DFT results

Calculations on the S_F defect in Al2Sn(BO3)2F2 in No. 141 with r2SCAN with HSE06 band edges yield a zero phonon line (electron capture at charge 0) of 2.99 eV, a relaxation energy (electron capture at charge 0) of 1.03 eV, a mean phonon energy (electron capture at charge 0) of 68 meV, a lower bound on the Huang Rhys factor (electron capture at charge 0) of 15.3, a classical barrier to nonradiative capture (electron capture at charge 0) of 0.93 eV and an emission peak if radiative (electron capture at charge 0) of 1.96 eV.
Calculations on the Se_i defect in ordered Sb2Se0.75S2.25 in No. 2 with r2SCAN+rVV10 with HSE06 band edges (remark: further charges may be stable) yield a zero phonon line (electron capture at charge +2) of 0.91 eV, a relaxation energy (electron capture at charge +2) of 0.82 eV, a mean phonon energy (electron capture at charge +2) of 14 meV, a lower bound on the Huang Rhys factor (electron capture at charge +2) of 59.1 and a classical barrier to nonradiative capture (electron capture at charge +2) of 0.00 eV.
Calculations on N on O's site in AgZnPO4 in P21/c (site 4e at 0.48 0.54 0.72) with r2SCAN with HSE06 band edges yield a zero phonon line (hole capture at charge -1) of 2.03 eV.
With r2SCAN+rVV10 with HSE06 band edges, we obtain for the Va_I defect in Rb3Tl2I5 in No. 12 (2c position, (x, y, z) = (0, 0, 0.5)) a zero phonon line (hole capture at charge 0) of 2.72 eV, a relaxation energy (hole capture at charge 0) of 0.62 eV, a mean phonon energy (hole capture at charge 0) of 7 meV, a lower bound on the Huang Rhys factor (hole capture at charge 0) of 93.7, a classical barrier to nonradiative capture (hole capture at charge 0) of 1.78 eV and an emission peak if radiative (hole capture at charge 0) of 2.10 eV.
With r2SCAN+rVV10 with HSE06 band edges, we obtain for the Sn_As defect in arsenic triselenide (As2Se3) in No. 2 (crystallographic site 2i, (x, y, z) = (0.06, 0.13, 0.16)) a zero phonon line (electron capture at charge 0) of 1.36 eV, a relaxation energy (electron capture at charge 0) of 0.16 eV, a mean phonon energy (electron capture at charge 0) of 18 meV, a lower bound on the Huang Rhys factor (electron capture at charge 0) of 8.9, a classical barrier to nonradiative capture (electron capture at charge 0) of 2.28 eV and an emission peak if radiative (electron capture at charge 0) of 1.20 eV.
With r2SCAN with HSE06 band edges, we obtain for interstitial Li in LiMg4Os2H13 in P63/mmc (remark: further charges may be stable) a zero phonon line (hole capture at charge 0) of 4.11 eV, a relaxation energy (hole capture at charge 0) of 0.50 eV, a mean phonon energy (hole capture at charge 0) of 68 meV, a classical barrier to nonradiative capture (hole capture at charge 0) of 6.44 eV, an emission peak if radiative (hole capture at charge 0) of 3.60 eV and an emission width at 300 K (hole capture at charge 0) of 0.47 eV.
Calculations on the Va_Te defect in Sr2YAlTe5 in No. 36 (4a (0, 0.5, 0.42)) with r2SCAN+rVV10 with HSE06 band edges (remark: further charges may be stable) yield a zero phonon line (electron capture at charge +2) of 1.01 eV and a relaxation energy (electron capture at charge +2) of 0.86 eV.
Calculations on the Mn_Zn defect in ZnInAlO4 in No. 63 with r2SCAN with HSE06 band edges (remark: further charges may be stable) yield a zero phonon line (electron capture at charge +1) of 1.83 eV, a relaxation energy (electron capture at charge +1) of 1.15 eV, a mean phonon energy (electron capture at charge +1) of 72 meV, a lower bound on the Huang Rhys factor (electron capture at charge +1) of 16.1 and a classical barrier to nonradiative capture (electron capture at charge +1) of 0.10 eV.
With r2SCAN with HSE06 band edges, we obtain for Cl on O's site in Li2(OH)I in Pnma a zero phonon line (electron capture at charge 0) of 2.75 eV and a relaxation energy (electron capture at charge 0) of 2.12 eV.
With r2SCAN with HSE06 band edges, we obtain for the Va_As defect in CdGa4As4S in No. 160 (3a (0, 0, 0.05)) (remark: further charges may be stable) a zero phonon line (hole capture at charge 0) of 0.72 eV and a relaxation energy (hole capture at charge 0) of 0.63 eV.
Calculations on an Er atom occupying a Sn lattice site in SrSn2Cl6·5H2O in C2/c, #15 with r2SCAN+rVV10 with HSE06 band edges yield a zero phonon line (hole capture at charge -1) of 2.93 eV, a relaxation energy (hole capture at charge -1) of 0.80 eV, a mean phonon energy (hole capture at charge -1) of 44 meV, a classical barrier to nonradiative capture (hole capture at charge -1) of 1.43 eV, an emission peak if radiative (hole capture at charge -1) of 2.13 eV and an emission width at 300 K (hole capture at charge -1) of 0.53 eV.
Calculations on interstitial O in tetragonal scheelite BiVO4 in I41/a with r2SCAN with HSE06 band edges (remark: further charges may be stable) yield a zero phonon line (hole capture at charge -1) of 1.99 eV and a relaxation energy (hole capture at charge -1) of 1.95 eV.
Calculations on the Mg_Na defect in Suzuki phase Na6CdCl8 with r2SCAN with HSE06 band edges (remark: further charges may be stable) yield a zero phonon line (hole capture at charge 0) of 4.02 eV, a relaxation energy (hole capture at charge 0) of 1.65 eV, a mean phonon energy (hole capture at charge 0) of 21 meV, a lower bound on the Huang Rhys factor (hole capture at charge 0) of 79.0, a classical barrier to nonradiative capture (hole capture at charge 0) of 0.85 eV and an emission peak if radiative (hole capture at charge 0) of 2.37 eV.
Calculations on interstitial H in KCu4AsS4 in P21 with r2SCAN with HSE06 band edges yield a zero phonon line (hole capture at charge 0) of 1.22 eV, a relaxation energy (hole capture at charge 0) of 0.38 eV, a mean phonon energy (hole capture at charge 0) of 17 meV, a lower bound on the Huang Rhys factor (hole capture at charge 0) of 22.7, a classical barrier to nonradiative capture (hole capture at charge 0) of 0.45 eV and an emission peak if radiative (hole capture at charge 0) of 0.83 eV.
With r2SCAN+rVV10 with HSE06 band edges, we obtain for interstitial In in SrIn2Se4 in Fddd (remark: further charges may be stable) a zero phonon line (electron capture at charge +3) of 2.16 eV, a relaxation energy (electron capture at charge +3) of 1.02 eV, a mean phonon energy (electron capture at charge +3) of 14 meV, a lower bound on the Huang Rhys factor (electron capture at charge +3) of 72.2, a classical barrier to nonradiative capture (electron capture at charge +3) of 0.32 eV and an emission peak if radiative (electron capture at charge +3) of 1.14 eV.
Calculations on Co on Nb's site in baddeleyite-type NbON in P21/c with r2SCAN with HSE06 band edges (remark: further charges may be stable) yield a zero phonon line (hole capture at charge -2) of 1.48 eV, a relaxation energy (hole capture at charge -2) of 0.69 eV, a mean phonon energy (hole capture at charge -2) of 37 meV, a lower bound on the Huang Rhys factor (hole capture at charge -2) of 18.5, a classical barrier to nonradiative capture (hole capture at charge -2) of 0.23 eV and an emission peak if radiative (hole capture at charge -2) of 0.79 eV.
With r2SCAN+rVV10 with HSE06 band edges, we obtain for the Va_Zn defect in CsTmZnTe3 in No. 63 (remark: further charges may be stable) a zero phonon line (electron capture at charge -1) of 1.42 eV, a relaxation energy (electron capture at charge -1) of 0.47 eV, a mean phonon energy (electron capture at charge -1) of 11 meV, a lower bound on the Huang Rhys factor (electron capture at charge -1) of 42.3, a classical barrier to nonradiative capture (electron capture at charge -1) of 0.47 eV and an emission peak if radiative (electron capture at charge -1) of 0.94 eV.
With r2SCAN+rVV10 with HSE06 band edges, we obtain for F vacancy in C13H8AgF3N2O3S2 in P-1 (site 2i at 0.33 0.92 0.91) a zero phonon line (hole capture at charge -1) of 2.93 eV, a relaxation energy (hole capture at charge -1) of 1.30 eV, a mean phonon energy (hole capture at charge -1) of 81 meV, a classical barrier to nonradiative capture (hole capture at charge -1) of 0.51 eV, an emission peak if radiative (hole capture at charge -1) of 1.63 eV and an emission width at 300 K (hole capture at charge -1) of 0.80 eV.
Calculations on the H_i defect in ZnMo2O7 in No. 4 with r2SCAN with HSE06 band edges yield a zero phonon line (hole capture at charge 0) of 3.48 eV, a relaxation energy (hole capture at charge 0) of 0.77 eV, a mean phonon energy (hole capture at charge 0) of 92 meV, a lower bound on the Huang Rhys factor (hole capture at charge 0) of 8.3, a classical barrier to nonradiative capture (hole capture at charge 0) of 2.40 eV and an emission peak if radiative (hole capture at charge 0) of 2.71 eV.
Calculations on Li on Cd's site in MgCdO2 in R3m with r2SCAN with HSE06 band edges (remark: further charges may be stable) yield a zero phonon line (electron capture at charge 0) of 1.20 eV, a relaxation energy (electron capture at charge 0) of 0.87 eV, a mean phonon energy (electron capture at charge 0) of 49 meV, a lower bound on the Huang Rhys factor (electron capture at charge 0) of 17.6 and a classical barrier to nonradiative capture (electron capture at charge 0) of 0.03 eV.
Calculations on the B_Si defect in coesite (silica) in No. 15 (8f (0.22, 0.41, 0.46)) with r2SCAN with HSE06 band edges (remark: further charges may be stable) yield a zero phonon line (electron capture at charge 0) of 5.04 eV, a relaxation energy (electron capture at charge 0) of 1.47 eV, a mean phonon energy (electron capture at charge 0) of 104 meV, a lower bound on the Huang Rhys factor (electron capture at charge 0) of 14.2, a classical barrier to nonradiative capture (electron capture at charge 0) of 2.17 eV and an emission peak if radiative (electron capture at charge 0) of 3.57 eV.
With r2SCAN with HSE06 band edges, we obtain for the Dy_Zr defect in Mg6ZrO8 in No. 225 (remark: further charges may be stable; The perfect crystal gains by a distortion that a defect or a carrier set off in another calculation, so it is probably unstable at 0 K, and these numbers are for the undistorted form) a zero phonon line (electron capture at charge 0) of 4.43 eV, a relaxation energy (electron capture at charge 0) of 0.95 eV, a mean phonon energy (electron capture at charge 0) of 62 meV, a lower bound on the Huang Rhys factor (electron capture at charge 0) of 15.3, a classical barrier to nonradiative capture (electron capture at charge 0) of 3.16 eV and an emission peak if radiative (electron capture at charge 0) of 3.47 eV.
With r2SCAN+rVV10 with HSE06 band edges, we obtain for the F_O defect in indium formate (C3H3InO6) in No. 173 (6c position, (x, y, z) = (0.02, 0.58, 0.76)) a zero phonon line (hole capture at charge 0) of 3.82 eV, a relaxation energy (hole capture at charge 0) of 2.43 eV, a mean phonon energy (hole capture at charge 0) of 82 meV, an emission peak if radiative (hole capture at charge 0) of 1.40 eV and an emission width at 300 K (hole capture at charge 0) of 1.09 eV.
Calculations on the F_O defect in powellite (calcium molybdate) with r2SCAN with HSE06 band edges (remark: further charges may be stable) yield a zero phonon line (hole capture at charge 0) of 3.56 eV, a relaxation energy (hole capture at charge 0) of 1.06 eV, a mean phonon energy (hole capture at charge 0) of 72 meV, a classical barrier to nonradiative capture (hole capture at charge 0) of 1.48 eV, an emission peak if radiative (hole capture at charge 0) of 2.50 eV and an emission width at 300 K (hole capture at charge 0) of 0.69 eV.